DFT results

| formula | symmetry | case | method | remark | result |
|---|---|---|---|---|---|
| tetragonal LaAsOSe₂ | P4/nmm | - | r²SCAN+rVV10 | - | monolayer strain on release from the crystal -0.2 %; center-to-center distance between adjacent layers in the bulk 14.08 Å; minimum interatomic separation between neighbouring layers 3.30 Å |
| rhombohedral Bi₁₀Te₃ | R3̄m | - | r²SCAN+rVV10 | - | absorption cross section per unit volume of a small sphere in water from 400 to 700 nm 7.1 μm²/μm³; absorption cross section per unit volume of a small sphere in water from 700 to 1350 nm 2.4 μm²/μm³ |
| orthorhombic Zr₂WGe₂Si₄ | C222 | - | r²SCAN+SOC | - | DOS within ~0.2 eV of EF 0.236 states/eV per atom |
| hexagonal Zr₄AlC₂Bi | P6̄m2 | - | r2SCAN | - | number of 4d electrons per zirconium atom in filled states 2.9; occupied Zr 4d band centre relative to EF -2.66 eV; number of 3p electrons per aluminum atom in filled states 2.2; occupied Al 3p band centre relative to EF -1.94 eV; number of 2p electrons per carbon atom in filled states 3.3; occupied C 2p band centre relative to EF -3.39 eV |
| orthorhombic In₅As₂Sb₃ | Imm2 | - | PBEsol | - | volume per atom 31.9 A^3/atom |
| orthorhombic SrCuCrSe₃ | Cmcm | - | r2SCAN | - | spin polarization of the current 88 % |
| monoclinic BaSrSn₂Se₄ | P2/m | V_Sn, 1f position, fractional coordinates 0, 0.5, 0.5, optimal growth conditions for forming this defect | r²SCAN+rVV10 with HSE06 band edges | further charges may be stable; By its imaginary polar vibration the perfect crystal would distort at 0 K, and these numbers are for the undistorted form | defect formation energy at the valence band maximum (q = -1) 1.45 eV; defect formation energy at the valence band maximum (q = -2) 1.57 eV |
| cubic Ta₆RhIr | Pm3̄ | - | r2SCAN | - | reflectance at 450 nm 67 %; reflectance at 550 nm 63 %; reflectance at 633 nm 63 %; reflectance at 650 nm 63 % |
| ScZr2NiAu2Al3 | Amm2 | - | r2SCAN | - | number of 5d electrons per gold atom in filled states 9.5; occupied Au 5d band centre relative to EF -5.62 eV; number of 3p electrons per aluminum atom in filled states 2.5; occupied Al 3p band centre relative to EF -3.12 eV |
| GaIn4As3Sb2 | R3m | - | PET-OMat-S (machine-learned potential) | - | lowest zone-centre optic mode frequency (negative when imaginary) 26.13 cm-1 |
| rhombohedral BaSrNiCu | R3m | - | r²SCAN+rVV10 | - | C11 55.4 GPa; C12 21.3 GPa; C13 9.0 GPa; C33 34.0 GPa; C44 3.5 GPa; C14 1.5 GPa |
| trigonal K₂SnSb₂Se₆ | P3̄ | - | r²SCAN+rVV10 | - | number of 3p electrons per potassium atom in filled states 6.0; occupied K 3p band center relative to the valence band maximum -13.69 eV; number of 5s electrons per tin atom in filled states 1.3; occupied Sn 5s band center relative to the valence band maximum -7.73 eV; number of 5p electrons per tin atom in filled states 2.0; number of 5s electrons per antimony atom in filled states 1.8 |
| Ac2InGe2 | P4/mbm | (110) surface | PBEsol | - | γ_surf 0.88 J/m^2 |
| trigonal Ta₂W₃CN₄ | P3m1 | - | LDA | - | DOS within ~0.2 eV of EF 0.358 states/eV per atom |
| orthorhombic MgNi₂P | Pnma | - | r2SCAN | - | relative change in cell parameter a (%) for a relative volume change of 1% 0.33; per cent change in b-axis length for a unit-cell volume change of 1 per cent 0.22; percent expansion of the c axis for 1% volume expansion 0.45 |
| tetragonal SrYSe₂F | P4/nmm | (101) surface plane, d_slab = 7.8 Å | r²SCAN+D3(BJ)-ATM | - | conduction band minimum below the vacuum level 2.54 eV |